Computed values

According to LDA, MgPb2SnTe3S in Pm (remark: doubtful) has a mean electron mass of 0.24 electron masses.
At the r2SCAN+rVV10 level, CuTaS3 in P2_1/m shows a mean electron mass of 0.55 electron masses.
According to r2SCAN+rVV10, NdH2Br in R-3m has a mean electron mass of 0.83 electron masses.
According to LDA, CsAlS2 in C2/c has a mean electron mass of 0.31 electron masses.
At the PBEsol level, NiGaF5 in Immm (using the ZnGaF5 cell parameters) (remark: doubtful) shows a mean electron mass of 4.20 electron masses.
According to r2SCAN, KNa2ZnF5 in Immm has a mean electron mass of 0.55 electron masses.
According to HLE17, Al5Sb3Se3 in Pmm2 (uniaxial [010] strain of +0.8%) has a mean electron mass of 0.23 electron masses.
At the r2SCAN+D3(BJ) level, C2H12In2N2 in P2_1/c shows a mean electron mass of 0.88 electron masses.